DFT results

Crystal	Symmetry	Functional	Result
trigonal Br$_6$CaKNp	P-31c	r²SCAN+U	unit cell volume 687.8 Å³; number of formula units Z 2
tetragonal GaInNSb	P4/nmm	PBEsol	cell volume V 160.0 Å³; number of atoms in the cell 8
Si2SeO3	C2	TM	conventional cell volume 202.4 Å³; number of atoms in the cell 12
HfTiPd4Zn2	P4/mmm	r2SCAN	unit-cell volume 122.9 Å³; number of formula units Z 1
orthorhombic N$_2$TiW	Pmm2	PET-OMat-S (machine-learned potential)	volume of the unit cell 39.98 Å³; number of atoms in the cell 4
trigonal Hf$_2$S$_3$Se	P3m1	rVV10	unit cell volume 140.7 Å³; number of formula units Z 1
Rb4Y3PuO8	R-3m	r2SCAN	cell volume V (hexagonal axes) 837.1 Å³; number of atoms in the cell 48
trigonal C$_2$PtRb$_2$	P-3m1	PET-OMat-S (machine-learned potential)	unit-cell volume (5 atoms) 135.6 Å³
orthorhombic Cr$_2$IrNi$_5$	Pbam	r2SCAN	unit cell volume 184.2 Å³; number of atoms in the cell 16
hexagonal AgLaSb	P6$_3$/mmc	r2SCAN	unit cell volume 328.5 Å³; number of formula units Z 4
tetragonal NbPdTa	P4/nmm	PBEsol	volume of the conventional unit cell (Z = 2) 99.34 Å³
rhombohedral AgAl	R-3m	PET-OMat-S (machine-learned potential)	volume of the conventional unit cell (hexagonal axes) 101.3 Å³; number of formula units Z 3